Task: estimate the DFT (r2SCAN) result for V<sub>3</sub>FeRu<sub>2</sub> (P4/mmm, #123).
Answer: real part of the dielectric function at 633 nm 10 and imaginary permittivity ε″ at 633 nm 31

Q: What does r2SCAN+rVV10 give for SnGeSe<sub>3</sub> (P-31m, #162)?
A: The real part of the dielectric function at 633 nm is 12 and the imaginary permittivity ε″ at 633 nm is 6.6.

Q: What does DFT (r2SCAN) give for DyZnAl (P6<sub>3</sub>/mmc, #194)?
A: The real part of the dielectric function at 633 nm is -3.5 and the imaginary permittivity ε″ at 633 nm is 11.

Task: estimate the r2SCAN+rVV10 result for LaPdSb (P63/mmc).
Answer: real part of the dielectric function at 633 nm 2.3 and imaginary permittivity ε″ at 633 nm 19

Task: estimate the DFT (r2SCAN) result for Sc<sub>4</sub>PdZn<sub>2</sub>Al (R-3m, #166).
Answer: real part of the dielectric function at 633 nm -0.81 and imaginary permittivity ε″ at 633 nm 16

Q: What does DFT (r2SCAN) give for ZrPd<sub>6</sub>Si<sub>4</sub> (P-6m2, #187)?
A: The real part of the dielectric function at 633 nm is 3.7 and the imaginary permittivity ε″ at 633 nm is 18.

Task: estimate the DFT (r2SCAN) result for CaYPdGa (F-43m, #216).
Answer: real part of the dielectric function at 633 nm 1.1 and imaginary permittivity ε″ at 633 nm 5.0

Q: What does DFT (r2SCAN) give for ScRu4ZnGa2 (P4/mmm)?
A: The real part of the dielectric function at 633 nm is -0.57 and the imaginary permittivity ε″ at 633 nm is 11.

Q: What does r2SCAN+rVV10 give for Bi2SbAs (R-3m)?
A: The real part of the dielectric function at 633 nm is -43 and the imaginary permittivity ε″ at 633 nm is 7.0.

Task: estimate the DFT (r2SCAN) result for Tm<sub>4</sub>Rh<sub>7</sub>Ge<sub>6</sub> (Im-3m, #229).
Answer: real part of the dielectric function at 633 nm 8.7 and imaginary permittivity ε″ at 633 nm 29

Q: What does DFT (r2SCAN) give for TaNbB3 (Cmcm)?
A: The real part of the dielectric function at 633 nm is -5.4 and the imaginary permittivity ε″ at 633 nm is 19.

Task: estimate the DFT (r2SCAN) result for Mg<sub>2</sub>Pd<sub>5</sub>GeSi<sub>2</sub> (P4/mbm, #127).
Answer: real part of the dielectric function at 633 nm -8.5 and imaginary permittivity ε″ at 633 nm 13